* Cs₃VTe₄ (space group I-43m): r²SCAN electron effective mass m* 1.16 m_e
* TiCu₄Al₃ (space group I4/mmm): HSE (remark: doubtful: it relaxed to a cell whose proportions differ from the given one's by over 8%; without LO-TO splitting) highest Γ-point phonon frequency 304 cm^-1
* Cs₂CaI₃Cl (space group Immm): GGA-PBEsol lowest optical-branch frequency at the BZ center (negative for an imaginary mode) 12.74 cm^-1, average electronic part of the relative permittivity 3.170, isotropically averaged refractive index n(λ → ∞) 1.780
* Rb₂MgBr₄ (space group I4/mmm): r²SCAN+rVV10 V/N 33.4 Å³/atom
* ZnBe₃O₄ (space group I-42m): r²SCAN (remark: signs depend on the cell's orientation) electronic contribution to the Pockels coefficient r41 -0.06 pm/V, electronic contribution to the Pockels coefficient r63 -0.06 pm/V
* CaPb₂Cl₆ (space group P4₂/mnm): r²SCAN+rVV10 calculated E_gap 4.09 eV
* MgZrInAl (space group Pmmm): r²SCAN bare intraband plasma frequency ħω_p 4.85 eV, lowest of the three principal unscreened plasma energies 4.46 eV, lowest plasmon excitation energy 14.03 eV, solar absorptivity of the opaque material 46 %, visible light transmittance of a 10 nm film 21 %, spectral width of the indefinite-permittivity range 0.00 eV
* LaNi2GaSn (space group P4/nmm): r²SCAN bare intraband plasma frequency ħω_p 4.22 eV, lowest of the three principal unscreened plasma energies 3.68 eV, lowest plasmon excitation energy 13.60 eV, localised surface plasmon Q factor (−ε1/ε2) for 633 nm light 0.33, solar absorptivity of the opaque material 42 %, visible light transmittance of a 10 nm film 38 %
* Ti₂VAl₃ (space group Cmmm): r²SCAN + SOC V orbital moment for magnetization along the c axis -0.018 Bohr magnetons, orbital moment of Ti for a-axis magnetisation -0.009 Bohr magnetons, orbital moment of V for a-axis magnetisation -0.019 Bohr magnetons
* BaNiZn₂Ga (space group P4/mmm): r²SCAN partial DOS of Ba 5d states at EF per eV and Ba atom 1.28, partial DOS of Ni 3d states at EF per eV and Ni atom 0.49, partial DOS of Zn 3d states at EF per eV and Zn atom 0.010, partial DOS of Ga 4s states at EF per eV and Ga atom 0.023, partial DOS of Ga 4p states at EF per eV and Ga atom 0.44
* NiInTaSe₃ (space group P2₁/m): r²SCAN electronic DOS at the Fermi energy 0.11 per eV per atom
* Mg2NiAg (space group P4/mmm): r²SCAN Im ε_inter at ħω = 0.5 eV 51, Im ε_inter at ħω = 0.75 eV 21, Im ε_inter at ħω = 1 eV 11, Im ε_inter at ħω = 1.25 eV 12, Im ε_inter at ħω = 1.5 eV 15, Im ε_inter at ħω = 2 eV 21
* PtAgCuAl (space group Pmmm): EAM (force field) (remark: doubtful: it relaxed to a cell whose proportions differ from the given one's by over 8%) GH 52.47 GPa, aggregate Young's modulus Y (VRH) 140.2 GPa, VRH Poisson's ratio 0.336, longitudinal wave speed cL in a polycrystal 4.357 km s⁻¹, isotropic aggregate VS 2.167 km s⁻¹, Debye temperature derived from elastic moduli 296.1 K
* Hf3S2SeTe3 (space group R3): mBEEF (remark: doubtful: it includes the strain energy of another functional's geometry) formation energy -1.21 eV atom⁻¹
* Ag₃P₁₁ (space group Cm): r²SCAN smallest phosphorus–phosphorus separation d_min 2.18 Å, closest Ag–P contact distance 2.48 Å
* Ba₅GeSb₂ (space group Pnma): r²SCAN+rVV10 energy spacing of the two uppermost valence bands 0.00 eV